{"formula": "monoclinic Lu2NiO5", "sg": "C2/m", "xc": "r²SCAN+U", "unit-cell volume [Å³]": 182.1, "number of atoms in the cell": 16}
{"formula": "tetragonal CaSe·2H2O", "sg": "P4mm", "xc": "r²SCAN+rVV10", "cell volume [Å³]": 87.84, "number of atoms in the cell": 8}
{"formula": "monoclinic As2Au2Cs3Na", "sg": "Pm", "xc": "SevenNet-l3i5 (machine-learned potential)", "unit cell volume (8 atoms) [Å³]": 301.3}
{"formula": "ZrNbGa4", "sg": "P6/mmm", "xc": "r²SCAN+SOC", "unit-cell volume (6 atoms) [Å³]": 100.1}
{"formula": "tetragonal Eu2Ga10Os2Pt", "sg": "P4/mbm", "xc": "PBE+U", "volume of the conventional unit cell (Z = 2) [Å³]": 540.3, "volume per atom [Å³]": 18.01}
{"formula": "ReBiO4", "sg": "Cmcm", "xc": "PBEsol", "conventional cell volume (24 atoms) [Å³]": 319.4}
{"formula": "tetragonal InNbSi", "sg": "P4/nmm", "xc": "r²SCAN", "volume of the unit cell (Z = 2) [Å³]": 112.4}
{"formula": "CaBe2As2", "sg": "P-3m1", "xc": "r²SCAN", "unit cell volume [Å³]": 88.59, "number of formula units Z": 1}
{"formula": "monoclinic AgFO", "sg": "C2/m", "xc": "r²SCAN", "volume of the conventional unit cell [Å³]": 172.1, "number of formula units Z": 4}
{"formula": "trigonal CaGaGeH", "sg": "P3m1", "xc": "TPSS", "volume of the unit cell [Å³]": 69.80, "number of atoms in the cell": 4}
{"formula": "triclinic Ba4F24HP3", "sg": "P-1", "xc": "r²SCAN", "unit cell volume (32 atoms) [Å³]": 446.7}
{"formula": "orthorhombic Ag4Al4Y3", "sg": "Immm", "xc": "r²SCAN", "cell volume (Z = 2) [Å³]": 455.4, "volume per atom [Å³]": 20.70}
{"formula": "cubic CoHfMnRh", "sg": "F-43m", "xc": "mBEEF", "unit cell volume [Å³]": 234.2, "number of atoms in the cell": 16}
{"formula": "cubic Au3BMg", "sg": "Pm-3m", "xc": "LDA", "unit cell volume [Å³]": 80.29, "number of atoms in the cell": 5}
{"formula": "tetragonal Ir2MgTa", "sg": "P4/mmm", "xc": "HISS+SOC", "unit cell volume [Å³]": 61.94, "number of formula units Z": 1}
{"formula": "orthorhombic CuF3Rb", "sg": "C222_1", "xc": "r²SCAN", "cell volume V [Å³]": 598.8, "number of formula units Z": 8}
{"formula": "hexagonal C2GeMo4P", "sg": "P-6m2", "xc": "PET-OMat-S (machine-learned potential)", "unit cell volume [Å³]": 104.2, "number of atoms in the cell": 8, "volume per atom [Å³]": 13.02}
{"formula": "Pb7S2Se5", "sg": "R-3m", "xc": "PBE", "volume of the unit cell (hexagonal axes) [Å³]": 1225, "number of atoms in the cell": 42}
{"formula": "trigonal CaN3TiZr", "sg": "P3m1", "xc": "r²SCAN+rVV10", "cell volume V [Å³]": 70.56, "number of atoms in the cell": 6}
{"formula": "antifluorite Na2S", "sg": "Fm-3m", "xc": "r²SCAN+rVV10", "volume of the conventional unit cell [Å³]": 270.4, "number of atoms in the cell": 12}
{"formula": "hexagonal Ag3Ni3Sn2", "sg": "P-6m2", "xc": "SevenNet-l3i5 (machine-learned potential)", "cell volume (8 atoms) [Å³]": 129.5}
{"formula": "orthorhombic Mo2PdPt3", "sg": "Pmm2", "xc": "PET-OMat-S (machine-learned potential)", "unit cell volume (6 atoms) [Å³]": 91.75}
{"formula": "Hf2SSe2Te", "sg": "Pm", "xc": "PBE+D3(BJ)", "volume of the conventional unit cell (6 atoms) [Å³]": 150.8}
{"formula": "orthorhombic AlCu5Sc6", "sg": "Cmmm", "xc": "r²SCAN", "cell volume V [Å³]": 418.1, "number of atoms in the cell": 24}